compound, system, experimental value, theory, mean lattice thermal conductivity at 300 K by the Boltzmann equation in HSE06 [W/(m K)], lattice thermal conductivity in its worst direction at 300 K by the Boltzmann equation in HSE06 [W/(m K)], ratio of the best direction's lattice thermal conductivity to the worst's at 300 K by the Boltzmann equation in HSE06, "mean width of the phonons, as a share of their frequency, at 300 K by the Boltzmann equation in HSE06 [%]", share of the lattice thermal conductivity that is tunnelling between modes at 300 K by the Boltzmann equation in HSE06 [%], mean lattice thermal conductivity in grains of 1 nm at 300 K by the Boltzmann equation in HSE06 [W/(m K)]
X2 phase yttrium orthosilicate, "temperature: 300, grain: 1", "thermal conductivity = 4.4 W/(m K) (monoclinic C2/c, single crystal, 303 K, undoped)", Boltzmann equation in the hybrid HSE06, 3.83, 3.57, 1.11, 1.80, 12.88, 0.930